Simulation summary

When CaMgF4 (space group Cmmm) (under uniaxial strain of +2.4% in the [100] direction) is calculated with DFT-PBE, the ε(0) is 6.3.

When RbKCu2H4 (space group P2/c) is calculated with DFT-r2SCAN, the E_f is -0.20 eV atom⁻¹.

When TaS2Cl2 (space group C2/m) is calculated with r2SCAN+rVV10, the mean atomic volume is 21.5 A^3/atom.

When InTeI (space group Pmn2_1) is calculated with r2SCAN+rVV10, the magnetic moment is 0.00 μB per atom.

When In2GaAlO6 (space group P-6m2) is calculated with DFT-r2SCAN, the effective mass of electrons is 0.26 m_0.

We ran DFT-r2SCAN on CuAl (space group P63/mmc) (on the lattice of AgAl) and found that its single-crystal elastic constant C44 is 18.93 GPa, its ħω_p (directional average) is 7.009 eV, its Drude ħω_p (ab-plane component) is 7.220 eV, its ħω_p,c is 6.567 eV, its (ρλ)_avg over directions is 10.37 10⁻¹⁶ Ω m² and its ab-plane ρ × λ is 9.728 10⁻¹⁶ Ω m².

When K3Mn2F7 (space group I4/mmm) is calculated with r2SCAN with spin-orbit coupling in second variation, the r2SCAN orbital moment on the atom with the largest magnetic moment is 0.000 Bohr magnetons.

When Si7AsH7 (space group P1) is calculated with r2SCAN+rVV10, the energy relative to the most stable decomposition products is 41 meV per atom.

We ran PET-OMat-S (machine-learned potential) on TaWCo6 (space group P-6m2) and found that its isotropic shear modulus μ (Hill approximation) is 124.1 GPa, its Hill-averaged Young's modulus is 318.1 GPa, its single-crystal elastic constant C11 is 423.4 GPa, its single-crystal elastic constant C12 is 173.5 GPa, its single-crystal elastic constant C13 is 135.8 GPa and its single-crystal elastic constant C33 is 446.3 GPa.

When CsLiZn2Br6 (space group P1) is calculated with DFT-r2SCAN, the r2SCAN-calculated ε_inf is 3.14.

We ran PET-OMAD-S (machine-learned potential) on WMo2 (space group I4/mmm) and found that its mean atomic volume is 15.5 A^3/atom.

We ran AM05 on a neutral vacant cobalt site (Va(Co)) (site 1 of 2) in TiMoCo6 (space group P-6m2) (simulation box of 24 atoms) and found that its electronic density of states near the Fermi level (within about 0.4 eV) is 1.254 states/eV per atom.